Computed values

Calculations on LiSrTl in P63/mmc with PBEsol yield a unit cell volume of 170.7 Å³ and a number of atoms in the cell of 6.
Calculations on MgHg2Te3 in Cc with r²SCAN+rVV10 yield a volume of the unit cell (Z = 4) of 822.2 Å³ and a volume per atom of 34.26 Å³.
Calculations on ZnHg4Se2Te3 in I-4m2 with PBEsol yield a volume of the unit cell of 619.5 Å³ and a number of atoms in the cell of 20.
Calculations on indium arsenide in P42/mnm, tetragonal with HSE06 yield a conventional cell volume of 240.4 Å³ and a number of formula units Z of 4.
Calculations on Hf3AlC in Cmcm with PET-OMat-S (machine-learned potential) yield a unit cell volume of 348.1 Å³, a number of formula units Z of 4 and a volume per atom of 17.41 Å³.
Calculations on KCs4I5 in I4/mmm, tetragonal with r²SCAN+rVV10 yield a volume of the conventional unit cell of 1083 Å³, a number of formula units Z of 2 and a volume per atom of 54.14 Å³.
Calculations on Co2BaSi2O7 in C2/c, monoclinic with r²SCAN+U yield a unit cell volume of 1277 Å³, a number of formula units Z of 8 and a volume per atom of 13.30 Å³.
Calculations on CuAg2PS4 in I-4, tetragonal with r²SCAN yield a unit cell volume (Z = 2) of 318.8 Å³.
With r²SCAN, we obtain for Pb2CGe in Cm, monoclinic a volume of the unit cell (24 atoms) of 572.8 Å³ and a volume per atom of 23.86 Å³.
Calculations on GaZn2AuLa in Imm2, orthorhombic with r²SCAN yield a cell volume V of 201.0 Å³ and a number of atoms in the cell of 10.
With r²SCAN, we obtain for In2Sc2N3 in P-3m1, trigonal a volume of the conventional unit cell of 585.9 Å³, a number of atoms in the cell of 42 and a volume per atom of 13.95 Å³.
Calculations on AuKSe in Cmcm, orthorhombic with r²SCAN yield a volume of the unit cell of 360.2 Å³ and a number of atoms in the cell of 12.
Calculations on copper(I) fluoride in P63mc, hexagonal with PBEsol yield a conventional cell volume of 44.74 Å³, a number of formula units Z of 2 and a volume per atom of 11.19 Å³.
Calculations on lanthanum nickel manganite in P21/c, monoclinic with r²SCAN+U yield a cell volume V (20 atoms) of 234.4 Å³.
Calculations on Al2TaTi5C4 in P3m1, trigonal with MS-B86bl yield a unit cell volume of 154.1 Å³ and a number of formula units Z of 1.
Calculations on Mg3Mn2C5N10 in C2/m, monoclinic with r²SCAN+rVV10 yield a unit cell volume (40 atoms) of 436.4 Å³ and a volume per atom of 10.91 Å³.
With r²SCAN, we obtain for HfVO3 in R-3 a unit cell volume (hexagonal axes) of 351.6 Å³ and a number of atoms in the cell of 30.
Calculations on Ca2AuGa3 in Cm with r²SCAN yield a cell volume of 253.4 Å³, a number of formula units Z of 2 and a volume per atom of 21.12 Å³.
Calculations on Pd2Ge in P63/mmc, hexagonal with PW91 yield a volume of the conventional unit cell of 92.16 Å³ and a number of formula units Z of 2.
With r²SCAN, we obtain for ZrCaTeO6 in Pc, monoclinic a unit cell volume of 236.7 Å³, a number of atoms in the cell of 18 and a volume per atom of 13.15 Å³.
With r²SCAN, we obtain for Ta2NbN5 in Cmcm a unit cell volume of 409.3 Å³ and a number of formula units Z of 4.
Calculations on NiIrW2 in Pmm2, orthorhombic with MACE-MPA-0 (machine-learned potential) yield a unit cell volume (4 atoms) of 57.05 Å³.
With PBEsol, we obtain for Sn2Cd2AsSb3 in C2, monoclinic a unit-cell volume of 521.0 Å³ and a number of formula units Z of 2.
Calculations on PdAuAl2 in P-3m1 with LAK yield a unit cell volume (4 atoms) of 72.15 Å³.